Formula & Space group & Functional & Result \\
\hline
PbF2 & Fm-3m & r2SCAN meta-GGA & cell volume (12 atoms) 207.6 Å³ \\
hexagonal PaRuSn & P-62m & r2SCAN meta-GGA & cell volume 188.3 Å³; number of atoms in the cell 9 \\
gold & - & revTPSS & cell volume (4 atoms) 68.18 Å³; volume per atom 17.04 Å³ \\
orthorhombic WNbFe & Imma & DFT (PBEsol) & cell volume 174.8 Å³; number of atoms in the cell 12; volume per atom 14.57 Å³ \\